First-principles data

a-SiO2/largely crystalline HfO2 with a layer of (Ga,Sn)Ox, Ga:Sn = 75:25 | DFT (r2SCAN) (remark: a learned potential made the glass) | shift in threshold voltage 0.078 V | increase in stack thickness 2.213 Å | energy per cation relative to the crystalline oxide 0.467 eV
a-SiO2/largely crystalline HfO2 with a layer of (Al,B)Ox, Al:B = 50:50 | DFT (r2SCAN) (remark: a learned potential made the glass) | shift in threshold voltage 0.003 V | increase in stack thickness 2.056 Å | energy per cation relative to the crystalline oxide 0.246 eV